Calculated properties

DFT-HSE06 predicts that Ti2RuNiAs2 (I-42d, tetragonal) has a D_calc of 7.204 g/cm3, an average nearest-neighbor distance ⟨dNN⟩ of 2.459 Å, a lattice constant a of 5.724 Å, a c-axis length of 11.41 Å and a mean As-site bond distance (CN = 10) of 2.706 Å.
DFT-r2SCAN gives BaCaF5 (Pmmm) a relative change in magnetic moment per unit volumetric strain, (dM/M)/(dV/V) of 0.05 and a hydrostatic bulk modulus of 69.1 GPa.